Computed values

[DFT (r2SCAN)] MgNiRhSb [F-43m]: electrons per atom (filled shells, Ni 3d) = 9.1, band centre from the Fermi level (filled shells, Ni 3d) = -1.85 eV, electrons per atom (filled shells, Rh 4d) = 8.8, band centre from the Fermi level (filled shells, Rh 4d) = -2.76 eV, electrons per atom (filled shells, Sb 5s) = 1.6, band centre from the Fermi level (filled shells, Sb 5s) = -11.05 eV
[DFT (r2SCAN)] SrCuSn2 [Cmcm], dilute In solute (remark: it replaces Sn; with a chemical potential of -0.27 eV for the replaced atom): heat of solution from its element = -0.24 eV
[r2SCAN with HSE06 band edges] perovskite BiRhO3, V_{O} defect, site 8d at 0.19 0.54 0.67, in the growth that favours it most: formation energy with Fermi level at valence band top (charge 0) = 1.59 eV, formation energy with Fermi level at valence band top (charge -1) = 2.62 eV, formation energy with Fermi level at valence band top (charge -2) = 4.16 eV
[DFT (r2SCAN)] magnesium tin antimonide Mg14SnSb [#187]: states at the Fermi level per eV per atom of its element (Sn 5s) = 0.031, states at the Fermi level per eV per atom of its element (Sn 5p) = 0.60, states at the Fermi level per eV per atom of its element (Sb 5s) = 0.016, states at the Fermi level per eV per atom of its element (Sb 5p) = 0.30